Formula	Space group	Case	Functional	Binding energy of a single interstitial C atom [eV]	Lattice volume expansion due to a single carbon interstitial [Å³]	Change in total magnetic moment of the cell on adding one C atom [μB]
tetragonal Hf₄Ni₁₅Sn	P4/mmm	carbon at an interstitial site (Cᵢ)	DFT (r2SCAN)	-1.38	8.1	0.00